Computed values

According to r²SCAN+rVV10, C12H8P8 (P-1) has an electrons per atom (filled shells, C 2p) of 3.1, a band centre from the valence band top (filled shells, C 2p) of -5.43 eV, an electrons per atom (filled shells, H 1s) of 0.7, a band centre from the valence band top (filled shells, H 1s) of -6.10 eV, an electrons per atom (filled shells, P 3p) of 3.3 and a band centre from the valence band top (filled shells, P 3p) of -3.12 eV.